Computed values

Formula & Space group & Theory & Result \\
\hline
SrK2O2 & No. 12 & MACE-MPA-0+D3(BJ) (machine-learned potential) & cell volume V 226.9 Å³; number of formula units Z 2 \\
hcp elemental rubidium & No. 194 & MACE-MPA-0 (machine-learned potential) & cell volume V 189.6 Å³; number of atoms in the cell 2 \\
Ag2PdO2 & No. 71 & HSEsol & cell volume V 132.9 Å³; number of atoms in the cell 10; volume per atom 13.29 Å³ \\
CeIn3 & No. 221 & PET-OMat (a learned potential that was trained on PBE), at its own relaxed structure and not DFT's & cell volume V (4 atoms) 105.0 Å³; volume per atom 26.26 Å³ \\